First-principles data

Crystal	Space group	Theory	Energy above this phase of the lowest-lying other polymorph found by crystal structure prediction (both optimised with a machine-learned force field) [meV per atom]
tetragonal K2ZnSiTe4	No. 121	a learned potential	15